DFT results

| formula | space group | functional | superconducting thermodynamic critical field Bc at T = 0 K [mT] |
|---|---|---|---|
| LuRh3B2 | P6/mmm | derived from r²SCAN and from Eliashberg theory (on PBEsol's linear response) | 37 |